{"compound": "monazite-type SrSeO4", "method": "PBE+D3", "formation enthalpy [eV atom⁻¹]": -1.8, "experimental value": "formation enthalpy = -1143 kJ/mol, or -1.974 eV/atom (298 K)"}
{"compound": "SrIn2As2", "space_group": "P63/mmc", "method": "DFT-r2SCAN", "shear modulus (isotropic average) [GPa]": 32.6, "Young's modulus (isotropic average) [GPa]": 81.0, "isotropic transverse contraction ratio": 0.241, "C11 [GPa]": 96.0, "C12 [GPa]": 27.0, "C13 [GPa]": 31.2}